Simulation summary

[PET-MAD-S 1.6 (machine-learned potential)] Ca3MgN [Pm-3m]: unit cell volume (Z = 1) = 124.6 Å³
[PBE] Ga₄PN₃ [P4̄3m, No. 215]: unit cell volume = 110.6 Å³, number of atoms in the cell = 8
[PBE] AuGa₃ [Pm3̄n, No. 223]: unit cell volume (Z = 2) = 149.1 Å³
[PBEsol] Ti₄RhCu [P4/mmm, No. 123]: unit cell volume = 89.60 Å³, number of atoms in the cell = 6, volume per atom = 14.93 Å³
[r²SCAN] ScTiCu₂ [Fm3̄m, No. 225]: unit cell volume = 251.7 Å³, number of formula units Z = 4
[r2SCAN+D3(BJ)-ATM] Mg₄BrClI₆ [Cm, No. 8]: unit cell volume = 782.6 Å³, number of formula units Z = 2, volume per atom = 32.61 Å³
[PET-MAD-S 1.6 (machine-learned potential)] Nb₂WTiO₈ [Cmmm, No. 65]: unit cell volume (Z = 2) = 271.6 Å³
[RPBE] VCl₃ [R3̄, No. 148] (remark: it relaxed far from the starting structure): unit cell volume (hexagonal axes) = 755.0 Å³, number of formula units Z = 6
[optB88-vdW+U] Ni2GeO4 [Fd-3m]: unit cell volume = 567.0 Å³, number of atoms in the cell = 56
[r²SCAN] SrCaN [R3m, No. 160]: unit cell volume (hexagonal axes, Z = 3) = 240.4 Å³
[SCAN] Ruddlesden-Popper Ba₂SnO₄ [I4/mmm, No. 139]: unit cell volume = 229.5 Å³, number of formula units Z = 2, volume per atom = 16.39 Å³
[r²SCAN] Zr₃Ti₃Ge₂P [P6̄2m, No. 189]: unit cell volume (9 atoms) = 157.7 Å³, volume per atom = 17.52 Å³
[PBE] TiNbOs₂ [Fm3̄m, No. 225]: unit cell volume = 248.3 Å³, number of atoms in the cell = 16, volume per atom = 15.52 Å³
[MACE-MPA-0 (machine-learned potential)] Ag₂CdHfSe₂Te₂ [Fmm2, No. 42]: unit cell volume = 1024 Å³, number of formula units Z = 4
[r²SCAN] Nd₃CoGaSe₇ [P6₃, No. 173]: unit cell volume = 597.8 Å³, number of formula units Z = 2, volume per atom = 24.91 Å³
[MACE-MPA-0 (machine-learned potential)] MoSiC2 [P3m1]: unit cell volume (Z = 3) = 138.6 Å³, volume per atom = 11.55 Å³
[rVV10] MgTiIrZn [F4̄3m, No. 216]: unit cell volume (16 atoms) = 249.7 Å³
[MACE-MPA-0 (machine-learned potential)] Sr2AlSbO6 [Fm-3m]: unit cell volume = 486.6 Å³, number of atoms in the cell = 40
[PBE+U] CrFeV₂O₈ [C2/m, No. 12]: unit cell volume = 603.4 Å³, number of atoms in the cell = 48
[r²SCAN] AgCu [P4/mmm, No. 123]: unit cell volume = 29.02 Å³, number of formula units Z = 1, volume per atom = 14.51 Å³
[PBEsol+U] EuLaPd₂Sb₂ [P3̄m1, No. 164]: unit cell volume (6 atoms) = 151.0 Å³
[r²SCAN] Ti₂ReIr [Fm3̄m, No. 225]: unit cell volume = 237.0 Å³, number of atoms in the cell = 16
[PBEsol] Pb₃SeTe₂ [C2/c, No. 15]: unit cell volume = 761.1 Å³, number of formula units Z = 4
[BEEF-vdW] mullite-type Bi₂Ga₄O₉: unit cell volume = 414.6 Å³, number of atoms in the cell = 30, volume per atom = 13.82 Å³
[r2SCAN+rVV10] FeTa₂S₆ [Cm, No. 8]: unit cell volume = 330.7 Å³, number of formula units Z = 2, volume per atom = 18.37 Å³
[LDA] ZrIrCuAl [P4̄3m, No. 215]: unit cell volume (16 atoms) = 242.2 Å³, volume per atom = 15.14 Å³
[r2SCAN+D4] delafossite CuGaO2 [R-3m]: unit cell volume (hexagonal axes, Z = 3) = 129.4 Å³, volume per atom = 10.78 Å³
[r2SCAN+rVV10] Nb2S3Cl4 [P1]: unit cell volume (9 atoms) = 210.8 Å³, volume per atom = 23.42 Å³
[PBEsol+D3] CaMg₂Ga₂N₄ [Cm, No. 8]: unit cell volume (18 atoms) = 223.9 Å³
[PBEsol] Pb₂BiTaO₆ [Amm2, No. 38]: unit cell volume (20 atoms) = 332.9 Å³
[r²SCAN] La₃Sc₂Mg₃ [Immm, No. 71]: unit cell volume (16 atoms) = 472.8 Å³, volume per atom = 29.55 Å³
[r²SCAN] CoAl2Si [C2/m]: unit cell volume = 426.9 Å³, number of atoms in the cell = 32, volume per atom = 13.34 Å³